crystal	space group	system	functional	remark	result
NaYZn(SO₄)₃	R3c, rhombohedral	-	r²SCAN	-	ΔHf -2.0 eV/atom
TlNO2	P3121	-	r²SCAN	-	bulk elastic modulus 26 GPa
In₂AlSb₃	I-4m2, tetragonal	-	r²SCAN+rVV10	-	modulus of rigidity (G) 25 GPa; elastic modulus (E) 65 GPa
Sc₂PtSn	P2₁/m, monoclinic	-	r²SCAN	-	volume 21 A^3/atom
M-type GdTaO₄	C2/c, monoclinic	-	r²SCAN shifted to the HSE06 gap	-	refractive index n (λ → ∞) 2.06; electronic part of the relative permittivity (εel) 4.25; n(589 nm) 2.10; optical anisotropy Δn in the long-wavelength limit 0.084; birefringence at 589 nm 0.091; Abbe number 42
Mg4TeS3	P-43m	-	GGA-PBEsol	doubtful	hole eff. mass (directional harmonic avg.) 0.714 m_0
Na₃In₃Se₄S₂	C2/m, monoclinic	-	HSE	-	calculated VBM–CBM gap 2.2 eV
Ga₅Sb₃Te₃	Pmm2, orthorhombic	-	rMS-RPBEl	-	ΔHf -0.2 eV/atom
RaMnO₂	P3₁21, trigonal	-	r²SCAN	-	TN 307 K; magnetic transition temperature from mean-field theory (MFT) 470 K; paramagnetic Curie–Weiss temperature -501 K; magnon bandwidth W 52 meV; maximum spin-wave velocity 18 km/s
CaBi2O6	P-31m	electrons	HSE06 + spin-orbit coupling	-	(PF/τ)_max (300 K) 2.5 ×10¹⁰ W/(m K² s); (PF/τ)_max (600 K) 6.9 ×10¹⁰ W/(m K² s); (PF/τ)_max (900 K) 12 ×10¹⁰ W/(m K² s)
Fe₇Sb₁₀O₁₈Br₈	P-1, triclinic	-	r²SCAN+U+rVV10	-	energy above the hull (EAH) 0.0 meV atom⁻¹; ρ_calc 5.20 g/cm^3; formation energy E_f calculated with spin–orbit coupling (SOC) -1.346 eV/atom
CaIrCoSi₂	I-4m2, tetragonal	neutral O in an interstitial position, 25-atom cell	TM	-	density of electronic states g(E) within roughly 0.4 eV on either side of the Fermi level 0.378 states/eV per atom
Y₄AgSe₃	R-3m, rhombohedral	-	r²SCAN	-	bulk elastic modulus 76 GPa
Y2WMnSi2C	Cm	-	r²SCAN	-	mean Bader effective charge QB of Y 1.71 e; mean Bader effective charge QB of W 0.24 e; mean Bader effective charge QB of Mn 0.31 e; mean Bader effective charge QB of Si -1.11 e; mean Bader effective charge QB of C -1.75 e
LiAgCuBr₄	Imma, orthorhombic	-	r²SCAN+rVV10	-	energy above the hull (EAH) 51 meV atom⁻¹; E_coh per atom 2.87 eV/atom; ρ_calc 4.91 g/cm^3
Na₂Cu₂PuTe₄	C2/m, monoclinic	-	r²SCAN+rVV10	-	abs(m_spin) on Pu (SOC) 4.48 Bohr magnetons
BaCa₂ZnO₄	Cmcm, orthorhombic	-	r²SCAN	-	principal EFG component Vzz at the Ba site -5.76 ×10²¹ V/m²; asymmetry parameter η of the Ba EFG tensor 0.93; unsigned quadrupole coupling constant (QCC) of Ba 32.9 MHz; highest Ba NQR frequency 18.7 MHz; principal EFG component Vzz at the Ca site 1.25 ×10²¹ V/m²; asymmetry parameter η of the Ca EFG tensor 0.12
Mg₃CdTe₄	P-4m2, tetragonal	-	r²SCAN+rVV10 and r²SCAN	-	strongest IR peak position 245 1/cm; intensity of the strongest IR band 714 km/mol; combined IR intensity of all vibrational modes 1804 km/mol; max. polar LO freq. 288 1/cm
InNb₄Te₈	Imm2, orthorhombic	-	r²SCAN+rVV10	-	energy above the hull (EAH) 0.0 meV atom⁻¹; E_coh per atom 4.36 eV/atom; ρ_calc 6.89 g/cm^3; formation energy E_f calculated with spin–orbit coupling (SOC) -0.527 eV/atom
Pb₂CaMoO₆	C2/m, monoclinic	on the lattice of Ba2CaMoO6	GGA-PBEsol	-	softest optical mode frequency at q = 0 (negative if unstable) -37.91 1/cm
Ag₈Cd₄ZrSi₃S₁₆	I-4m2, tetragonal	-	r²SCANh	-	calculated VBM–CBM gap 2.0 eV
SrHfF₆	Cmme, orthorhombic	-	r²SCAN	has imaginary modes; without LO-TO splitting	top zone-centre optical mode 581 1/cm
SrMn₂As₂ (001) surface	I4/mmm, tetragonal	top layer half a layer of Sr, then As, from the bulk band edges	HSE	The ionisation energy lies outside the usual range, so it may be wrong	surface IP 2.0 eV
CoRh₂Ga₄	R-3m, rhombohedral	-	r²SCAN	-	PDOS(EF) of cobalt 3d orbitals per eV per atom of Co 1.04; PDOS(EF) of rhodium 4d orbitals per eV per atom of Rh 0.46; PDOS(EF) of gallium 4s orbitals per eV per atom of Ga 0.037; PDOS(EF) of gallium 4p orbitals per eV per atom of Ga 0.26
LaCuAl	P2₁/c, monoclinic	-	r²SCAN	-	optical reflectivity R at 450 nm 54 %; optical reflectivity R at 550 nm 54 %; optical reflectivity R at 633 nm 55 %; optical reflectivity R at 650 nm 56 %
calcium-ferrite-type CaGa₂O₄	Pnma, orthorhombic	-	an optimally tuned hybrid with spin-orbit coupling	-	calculated VBM–CBM gap 5.8 eV
TlNpBr₆	C2/m, monoclinic	-	r²SCAN+rVV10	-	effective hole mass for density of states calculations 6.6 m_0; effective DOS Nv (T = 300 K) 4.2e+20 cm^-3; energy offset ΔE to the next same-spin valence band 0.19 eV
Zn(0001) bonded to C(0001) (graphite type)	-	-	r²SCAN+rVV10	this method failed its lab check	separation work 0.42 J m-2; interfacial work of adhesion (bounded above by 2γ of the metal) 0.42 J m-2; Young's contact angle 106 degrees
Si₁₇C₁₈	Cm, monoclinic	-	r²SCAN	-	static relative permittivity 10
MnFe5	P4/mmm	double counting: fixed, bands: pbesol, kelvin: 600	PBEsol+DMFT at 600 K with a fixed double counting, paramagnetic	-	energy gap from paramagnetic DMFT 0.0 eV; maximum persistent local magnetic moment along one axis in the paramagnetic state (DMFT) 2.94 Bohr magnetons; largest equal-time local moment ⟨m_z²⟩^(1/2) from dynamical mean-field theory (DMFT) 3.29 Bohr magnetons
CoPdAs	P4/nmm, tetragonal	-	r²SCAN	-	unsigned quadrupole coupling constant (QCC) of As 33.7 MHz; highest As NQR frequency 16.9 MHz
amorphous H35C27B20N18 at 2.820 g/cm³	-	-	r²SCAN+rVV10	a learned potential made the glass; the glass is under strong stress	300 K min. thermal conductivity (Cahill-Pohl) 2.1 W/mK; high-temperature limit of the Cahill-Pohl minimum thermal conductivity 5.8 W/mK; P-wave velocity VP 14.2 km/s; transverse elastic wave velocity 7.90 km/s